Simulation summary

BaSrBiInO$_6$ [Pc, no. 7] | r2SCAN meta-GGA | unit cell volume (Z = 2) 294.8 Å³